Simulation summary

DFT (LDA) gives Al3CoTi2 (space group #25) a magnetic moment of 0.00 μB/formula unit.

DFT-r2SCAN predicts that Ag4Se5S (space group #59) has a magnetic moment per formula unit of 0.00 μB.

DFT-r2SCAN gives NbZr2CoS6 (space group #182) a total magnetic moment of 0.06 μB per formula unit.

DFT-r2SCAN predicts that ditungsten boride (space group #140) has a net magnetic moment per f.u. of 0.00 μB.

DFT-r2SCAN predicts that Cd3Li2O4 (space group #166) has a total magnetic moment per formula unit of 0.00 μB.

DFT-r2SCAN predicts that NbTiCrN3 (space group #156) (remark: another spin order may be lower) has a net magnetic moment of 2.45 μB/formula unit.

DFT-HSE06 gives germanium arsenide (space group #58) a total magnetic moment per formula unit of 0.00 μB.

DFT-r2SCAN gives manganese gallium selenide (space group #121) a magnetic moment of 0.00 μB per formula unit.

DFT-r2SCAN predicts that Fe2Cu2Sr3O5Se2 (space group #139) has a total magnetic moment per formula unit of 0.00 μB.

DFT-r2SCAN gives AlCdLu (space group #164) a net magnetic moment per f.u. of 0.00 μB.

DFT-PBEsol predicts that Co3Fe3O8 (space group #166) has a total magnetic moment of 5.27 μB per formula unit.

revTPSS predicts that YInRh2O6 (space group Pmc21) has a magnetic moment of 0.00 μB/formula unit.